Calculated properties

compound	space group	method	remark	result
hexagonal Hf2FeN	P63/mmc	DFT-r2SCAN	doubtful	unit cell volume (8 atoms) 116.0 Å³
orthorhombic In2Se3	Cmc21	optB86b-vdW	-	unit cell volume 524.4 Å³; number of atoms in the cell 20
orthorhombic CrMoPt2Pd2	Pmm2	DFT-PBEsol	-	unit cell volume (12 atoms) 169.6 Å³
orthorhombic CaNb2O4	Cmcm	DFT-r2SCAN	-	unit cell volume 333.8 Å³; number of formula units Z 4
hexagonal Zr3Al3C5	P63/mmc	DFT-PBEsol	-	unit cell volume (22 atoms) 264.2 Å³
monoclinic Ba2LaTaO6	P21/c	DFT-PBEsol	-	unit cell volume (Z = 2) 317.0 Å³
Sc3Pt2	P-3m1	mBEEF	-	unit cell volume 101.3 Å³; number of atoms in the cell 5; volume per atom 20.27 Å³
monoclinic Si3C2	Cm	GFN1-xTB (tight binding)	-	unit cell volume (Z = 4) 262.5 Å³
cubic ordered Al0.75In0.25	Pm-3m	DFT (LDA)	-	unit cell volume (4 atoms) 72.38 Å³
hexagonal TiNi6B3	P63mc	DFT-r2SCAN	-	unit cell volume 190.8 Å³; number of atoms in the cell 20; volume per atom 9.540 Å³
α-Ge3N4	-	r2SCAN+D3(BJ)	-	unit cell volume (28 atoms) 344.5 Å³; volume per atom 12.30 Å³
C49 TiSi2	-	HISS	-	unit cell volume 165.4 Å³; number of atoms in the cell 12; volume per atom 13.78 Å³
cubic FeB	Pm-3m	DFT-PBE	-	unit cell volume 15.34 Å³; number of formula units Z 1
orthorhombic MnPtPdNi	Pmmm	DFT-PBE	-	unit cell volume (4 atoms) 55.61 Å³; volume per atom 13.90 Å³
orthorhombic RuCoPtNi	Pmmm	DFT-PBEsol	-	unit cell volume 49.53 Å³; number of formula units Z 1
tetragonal TiCo3	I4/mmm	DFT-PBEsol	-	unit cell volume 90.50 Å³; number of formula units Z 2
monoclinic Rb2Se5	C2/m	r2SCAN+D3(BJ)	-	unit cell volume 424.9 Å³; number of atoms in the cell 14
tetragonal Sr2CuCrO3S	P4/nmm	DFT-PBEsol	-	unit cell volume (16 atoms) 227.5 Å³
PtCuOSe	R3m	DFT-PBEsol	-	unit cell volume (hexagonal axes, 12 atoms) 167.8 Å³
monoclinic Ti3Co3Pt2Al2	C2/m	PET-OMat-S (machine-learned potential)	-	unit cell volume (20 atoms) 278.6 Å³
orthorhombic Nb2CoTa5	Imm2	DFT-r2SCAN	-	unit cell volume (Z = 2) 272.2 Å³
hexagonal NbNi6Al	P63/mmc	DFT-r2SCAN	-	unit cell volume (Z = 2) 184.3 Å³
Hg3Cd4Te6I2	Cm	r2SCAN+rVV10	-	unit cell volume 1073 Å³; number of atoms in the cell 30
monoclinic AgAuCl4	C2/m	PET-MAD-S 1.6+D3(BJ) (machine-learned potential)	-	unit cell volume 306.3 Å³; number of atoms in the cell 12; volume per atom 25.53 Å³